## orthorhombic AgBaO9P3 (P212121), V_Ba^0, at the Ba-rich extreme
r2SCAN meta-GGA results
unrelaxed formation energy: 10.49 eV

## orthorhombic AgAuBaSe2 (Cmme)
r²SCAN+rVV10 results
energy above hull: 20 meV/atom
cohesive energy: 3.93 eV/atom
density: 7.93 g/cm³
formation energy with spin-orbit coupling: -0.995 eV/atom

## tetragonal CuOSSb (P4/nmm)
r2SCAN meta-GGA results
gap slope with pressure: 37.3 meV/GPa
calculated gap slope with log volume: -3.58 eV
calculated least direct gap slope with log volume: -6.04 eV
hydrostatic bulk modulus: 96.1 GPa

## monoclinic Bi5Sn2Sr4 (P2/m)
r²SCAN+rVV10 results
reflectance (450 nm): 47 %
reflectance (550 nm): 50 %
reflectance (633 nm): 51 %
reflectance (650 nm): 50 %

## tetragonal CoGe4Mn3Pr2 (P-4m2)
r2SCAN meta-GGA results
formation energy: -0.6 eV per atom

## Pm-3m NdHg(100) on I-42d CdSiAs2(101)
r²SCAN+rVV10 with HSE06 band edges results
remark: this method failed a lab check: a barrier's change between two metals on one substrate; 4f levels left out
electron barrier: 0.361 eV
hole barrier: 1.09 eV

## orthorhombic In3Ti7Zn2 (Fmmm)
r2SCAN meta-GGA results
bulk modulus: 102 GPa

## monoclinic CdO4PRb (P21/m), 300 K
r2SCAN meta-GGA results
lattice thermal conductivity (a): 1.2 W/(m K)
lattice thermal conductivity (b): 1.5 W/(m K)
lattice thermal conductivity (c): 0.96 W/(m K)